First-principles data

According to r2SCAN + SOC, holes in alpha-GeTe in R3m (remark: The undoped crystal's own electrons and holes change the coefficient by 10 μV/K or more up to 10¹⁸ per cm³ at 600 K and up to 10¹⁹ at 900 K, and the second set's often at heavier doping and lower temperature too. Those values hang on the gap, and on giving electrons and holes the same relaxation time. r2SCAN usually makes a gap too narrow. HSE06 gives these bands a gap of 0.61 eV) has a Seebeck coefficient at 600 K and a carrier concentration of 1e+18 cm⁻³ of 291 uV/K, a Seebeck coefficient at 600 K and a carrier concentration of 1e+19 cm⁻³ of 373 uV/K, a Seebeck coefficient at 600 K and a carrier concentration of 1e+20 cm⁻³ of 198 uV/K and a Seebeck coefficient at 600 K and a carrier concentration of 1e+21 cm⁻³ of 71 uV/K.
According to r2SCAN + SOC, mobile electrons in AuNaO2 in Cmcm has a Seebeck coefficient at 600 K and a carrier concentration of 1e+18 cm⁻³ of -657 uV/K, a Seebeck coefficient at 600 K and a carrier concentration of 1e+19 cm⁻³ of -459 uV/K, a Seebeck coefficient at 600 K and a carrier concentration of 1e+20 cm⁻³ of -266 uV/K and a Seebeck coefficient at 600 K and a carrier concentration of 1e+21 cm⁻³ of -106 uV/K.
According to r2SCAN + SOC, mobile holes (h⁺) in Ca4SiN4 in P21/c (remark: The holes are so heavy that they may hop rather than move in bands, which the calculation assumes) has a Seebeck coefficient at 600 K and a carrier concentration of 1e+18 cm⁻³ of 763 uV/K, a Seebeck coefficient at 600 K and a carrier concentration of 1e+19 cm⁻³ of 565 uV/K, a Seebeck coefficient at 600 K and a carrier concentration of 1e+20 cm⁻³ of 367 uV/K and a Seebeck coefficient at 600 K and a carrier concentration of 1e+21 cm⁻³ of 172 uV/K.
At the r2SCAN + SOC level, mobile electrons in NdRbSe2 in R-3m shows a Seebeck coefficient at 600 K and a carrier concentration of 1e+18 cm⁻³ of -624 uV/K, a Seebeck coefficient at 600 K and a carrier concentration of 1e+19 cm⁻³ of -426 uV/K, a Seebeck coefficient at 600 K and a carrier concentration of 1e+20 cm⁻³ of -234 uV/K and a Seebeck coefficient at 600 K and a carrier concentration of 1e+21 cm⁻³ of -83 uV/K.
At the r2SCAN + SOC level, mobile electrons in huntite-type YGa3B4O12 shows a Seebeck coefficient at 600 K and a carrier concentration of 1e+18 cm⁻³ of -585 uV/K, a Seebeck coefficient at 600 K and a carrier concentration of 1e+19 cm⁻³ of -390 uV/K, a Seebeck coefficient at 600 K and a carrier concentration of 1e+20 cm⁻³ of -219 uV/K and a Seebeck coefficient at 600 K and a carrier concentration of 1e+21 cm⁻³ of -88 uV/K.
At the r2SCAN + SOC level, mobile electrons in 2H-SnS2 shows a Seebeck coefficient at 600 K and a carrier concentration of 1e+18 cm⁻³ of -658 uV/K, a Seebeck coefficient at 600 K and a carrier concentration of 1e+19 cm⁻³ of -460 uV/K, a Seebeck coefficient at 600 K and a carrier concentration of 1e+20 cm⁻³ of -265 uV/K and a Seebeck coefficient at 600 K and a carrier concentration of 1e+21 cm⁻³ of -96 uV/K.
According to HSE06 + SOC, mobile holes (h⁺) in MoSrBa2O6 in I4/m has a Seebeck coefficient at 600 K and a carrier concentration of 1e+18 cm⁻³ of 846 uV/K, a Seebeck coefficient at 600 K and a carrier concentration of 1e+19 cm⁻³ of 648 uV/K, a Seebeck coefficient at 600 K and a carrier concentration of 1e+20 cm⁻³ of 450 uV/K and a Seebeck coefficient at 600 K and a carrier concentration of 1e+21 cm⁻³ of 250 uV/K.
According to r2SCAN + SOC, mobile electrons in AlAgP2S6 in C2 has a Seebeck coefficient at 600 K and a carrier concentration of 1e+18 cm⁻³ of -510 uV/K, a Seebeck coefficient at 600 K and a carrier concentration of 1e+19 cm⁻³ of -317 uV/K, a Seebeck coefficient at 600 K and a carrier concentration of 1e+20 cm⁻³ of -161 uV/K and a Seebeck coefficient at 600 K and a carrier concentration of 1e+21 cm⁻³ of -115 uV/K.